Zn12SnGe5O24 (#1), (001) surface by DFT (r2SCAN) => γ_surf 1.13 J/m2
GaHf5S8 (#12) by DFT (r2SCAN) => perceptual lightness L* 55, a* (CIELAB colour) 7, CIELAB b* (+ yellow, − blue) -1, chroma (C*_ab) 7
NaBi2NbO6 (#14), (010) surface, t_film = 9.1 Å by DFT (r2SCAN) => γ_surf 0.60 J/m2
MnGe2O6 (C2/c) by hybrid DFT (HSE06) => theoretical minimum direct energy gap 3.31 eV
K3Y2HfS6 (#12) by DFT (r2SCAN) => N(E_F) 0.35 per eV per atom
Mg2In6Ga (#12) by DFT (r2SCAN) => C44 10.7 GPa, C55 9.4 GPa, C66 9.6 GPa, C15 -1.2 GPa, C25 0.2 GPa, C35 0.4 GPa
BaSrMgS3 (Pnma) by r2SCAN+rVV10 => V/N 25.7 Å³/atom
MoNi5Cu2 (#139), spin-orbit: if heavy by anisotropic Eliashberg theory in r2SCAN => T_c (anisotropic Eliashberg, r2SCAN, any SOC correction included) 0.0 K
AgGaGeSe4 (#82) by r2SCAN+rVV10 => hole effective mass in the ab plane 1.4 m₀, c-axis hole effective mass 2.0 m₀
CuAu-ordered InAlAs2 (P-4m2), Si on Al's site by DD-RSH-CAM => charge-state transition level (0/+) referenced to the VBM 1.68 eV, charge-state transition level (0/+) under the CBM 0.00 eV
MnIr3 (#194) by DFT (r2SCAN) => net spin moment 0.00 Bohr magnetons per atom
Sr3CaNi2W2O12 (P1) by hybrid DFT (HSE06) => theoretical fundamental gap including spin–orbit effects 4.33 eV
CaMgAl (#74) by r2SCAN+rVV10 => B_0 44 GPa
Li2Ti2CoIrGe2 (#115) by DFT (r2SCAN) => m_e* (∥ ab) 6.2 m₀, m_e*[001] 2.3 m₀
Re2N (#194), gap: HSE06, wavelength: 365, period: 100, width: 30, height: 220 by r2SCAN, with independent particles => 365 nm refractive index (RI) of the film 3.91, film k at 365 nm 2.45
a-Te73Ge19Se8 by r2SCAN+rVV10 (remark: a learned potential made the glass) => harmonic heat capacity at 100 K 0.176 J/(g K), harmonic heat capacity at 150 K 0.197 J/(g K), harmonic heat capacity at 200 K 0.206 J/(g K), harmonic heat capacity at 250 K 0.211 J/(g K), harmonic heat capacity at 300 K 0.214 J/(g K), harmonic heat capacity at 400 K 0.216 J/(g K)
LaInS3 (#62) by DFT (r2SCAN) => shear modulus of elasticity 39.1 GPa, Young's modulus 101 GPa, Poisson coefficient 0.29, ρ 5.23 g/cm3, bulk modulus −V(∂P/∂V) 78.9 GPa, universal anisotropy index (5G_V/G_R + K_V/K_R − 6) 0.11; vs measured: LaInS3 (orthorhombic, Pbam): density 4.58 g/cm³ (X-ray density)
YScPdAu (#216) by DFT (r2SCAN) => average Bader volume of Y 14.7 Å³, average Bader volume of Sc 11.8 Å³, average Bader volume of Pd 26.4 Å³, average Bader volume of Au 29.1 Å³
Ca2InF7 (P21/c) by DFT (r2SCAN) => In-site V_zz -4.15 ×10²¹ V/m², EFG asymmetry (In) 0.50, In NQCC (absolute value) 77.5 MHz, highest zero-field quadrupole resonance frequency of the In nuclei 12.6 MHz
BAl4N2As3 (#119) by PET-OMAD-S (machine-learned potential) => lowest zone-centre optic mode frequency (negative when imaginary) 84.18 1/cm
TiVMnFe (#99) by DFT (r2SCAN) => absorption cross section per unit volume of a small sphere in water from 400 to 700 nm 12 μm²/μm³, absorption cross section per unit volume of a small sphere in water from 700 to 1350 nm 5.6 μm²/μm³
monoclinic Ba2TiO4(10-1) with an α-CaF2(110) overlayer by r2SCAN+rVV10 => work of separation (WoS) 0.99 J/m2, shortest distance across the interface 2.23 angstrom, interface dipole barrier -0.29 eV
CoS (P63/m) by DFT (r2SCAN) => enthalpy of formation -0.38 eV per atom; vs measured: CoS (P63/mmc): formation enthalpy -20.2 kcal/mol, or -0.438 eV/atom (298 K)
BaRh3Ga2 (#191) by DFT (r2SCAN) => N(E_F) 0.39 per eV per atom
C11H14Cl2F4N2OOs (#2) by r2SCAN+rVV10 => V/N 10.0 Å³/atom
Ti5Ge3N (P63/mcm) by DFT (r2SCAN) => resistivity ρ at 300 K 65.0 micro-ohm cm
cubic Ge(110) with a tetragonal CuInSe2(110) overlayer by r2SCAN+rVV10 => work of separation (WoS) 1.60 J/m2, shortest distance across the interface 2.31 angstrom, interface dipole barrier -0.00486 eV
Hf2ZrNiPd3As4 (#6) by DFT (r2SCAN) => ρλ along the worst axis 383 ×10⁻¹⁶ Ω m²
BaPdS2 (Cmcm), at 600 K by r2SCAN+rVV10 => a-axis lattice thermal conductivity 0.91 W m-1 K-1, b-direction phonon thermal conductivity k_ph 0.87 W m-1 K-1, lattice part of the thermal conductivity along c 1.4 W m-1 K-1
FrBa2Nb3O10 (#123) by r2SCAN + spin-orbit coupling => spin splitting ΔE_VB 0.00 meV, coefficient α of the SOC-induced valence-band spin splitting 0.00 eV Å, magnitude of the conduction-band spin splitting 0.00 meV, conduction-band spin-splitting constant α 0.00 eV Å
BaSn2O3 (C2) by hybrid DFT (HSE06) => theoretical minimum direct energy gap 2.66 eV, theoretical fundamental gap including spin–orbit effects 2.42 eV, theoretical minimum vertical band gap in the presence of SOC 2.63 eV
La2Rh2Zn (#127) by DFT (r2SCAN) => perceptual lightness L* 80, a* (CIELAB colour) -4, CIELAB b* (+ yellow, − blue) 4, chroma (C*_ab) 6